Computed values

r2SCAN with HSE06 band edges run on PtGa2 on diamond(110) (remark: this method failed its lab check) finished: electron Schottky barrier = 4.22 eV, hole Schottky barrier = 1.08 eV